HfTaNbAu (space group F-43m) by rSCAN → volume of the conventional unit cell (16 atoms) 293.2 Å³
LaNiSn (space group Pnma) by r2SCAN+rVV10 → unit-cell volume 264.4 Å³, number of formula units Z 4, volume per atom 22.03 Å³
InGa2AlO6 (space group Pna21) by HSE06 → volume of the unit cell 434.0 Å³, number of formula units Z 4
Ni7Pd2 (space group #162) by PBEsol → unit cell volume (9 atoms) 103.3 Å³
BaSrZr2O6 (space group #44) by PET-MAD-S 1.6 (machine-learned potential) → volume of the conventional unit cell 287.5 Å³, number of formula units Z 2
BaB2HfO6 (space group R-3) by HSE06 → unit-cell volume (hexagonal axes, 30 atoms) 393.6 Å³, volume per atom 13.12 Å³
Y2AuGa7 (space group #99) by r2SCAN → volume of the conventional unit cell 191.6 Å³, number of atoms in the cell 10
Cu3Au-type Ni3In by PET-OMat-S (machine-learned potential) → volume of the unit cell (Z = 1) 51.99 Å³, volume per atom 13.00 Å³